[DFT-PBEsol] Ag3SbO4 (No. 218), +2% [110] uniaxial strain: mean atomic volume = 15.0 A^3/atom
[DFT-r2SCAN] CsAgPb2F8 (No. 10): mean atomic volume = 20.6 A^3/atom
[DFT-HSE06] LiSrP (No. 194): mean atomic volume = 22.1 A^3/atom
[SCAN+rVV10] Na2Ta2SeS3 (No. 156): mean atomic volume = 17.9 A^3/atom